Calculated properties

crystal & theory & remark & reciprocal of the relaxed-ion interface capacitance per unit area [m²/F] & relaxed-ion EOT penalty [angstrom] \\
\hline
trigonal Ca(OH)2(0001) grown on cubic Mo(110) & r²SCAN+rVV10 & an idealized interface; this method failed its lab check & -6.5 & -2.2 \\
orthorhombic AlGaN2(010) grown on cubic Rh(100) & r²SCAN+rVV10 & an idealized interface; this method failed its lab check & -1.1 & -0.4 \\
trigonal Mg(OH)2(0001) grown on cubic Mo(110) & r²SCAN+rVV10 & an idealized interface; this method failed its lab check & -15.3 & -5.3 \\
tetragonal LaOCl(001) grown on cubic Pd(100) & r²SCAN+rVV10 & an idealized interface; this method failed its lab check & -0.5 & -0.2 \\